Simulation summary

LaMnRuSi2 (I-4m2) / r2SCAN / shear modulus 77.9 GPa / Young's modulus 192 GPa / Poisson ratio 0.23 / density 6.57 g/cm³ / hydrostatic bulk modulus 118 GPa / universal anisotropy index 0.43
YAu₆Sn (No. 12) / r2SCAN / shear modulus 17.3 GPa / Young's modulus 49.4 GPa / Poisson ratio 0.42 / density 14.9 g/cm³ / hydrostatic bulk modulus 104 GPa / universal anisotropy index 1.3
LiZn₃AlO₈H₈Br₄Cl₂ (No. 1) / r²SCAN+rVV10 / shear modulus 11 GPa / Young's modulus 29 GPa
ZrTi3Zn4 (P4/mmm) / r2SCAN / shear modulus 54.1 GPa / Young's modulus 140 GPa / Poisson ratio 0.29 / density 6.41 g/cm³ / hydrostatic bulk modulus 114 GPa / universal anisotropy index 3.5
Y₃MgC (No. 221) / r2SCAN / shear modulus 51 GPa / Young's modulus 122 GPa
SrLaAg₂Ge₂ (No. 164) / r2SCAN / shear modulus 28.6 GPa / Young's modulus 74.2 GPa / Poisson ratio 0.30 / density 6.51 g/cm³ / hydrostatic bulk modulus 56.8 GPa / universal anisotropy index 0.57
SbPF₆ (No. 6) / r²SCAN+rVV10 / shear modulus 6.8 GPa / Young's modulus 17.8 GPa / Poisson ratio 0.31 / density 3.42 g/cm³ / hydrostatic bulk modulus 13.6 GPa / universal anisotropy index 13
C36 TiCr₂ (No. 194) / r2SCAN / shear modulus 76.8 GPa / Young's modulus 206 GPa / Poisson ratio 0.34 / density 6.35 g/cm³ / hydrostatic bulk modulus 212 GPa / universal anisotropy index 0.08 [experiment: TiCr2 (C14, P63/mmc): bulk modulus = 159 GPa]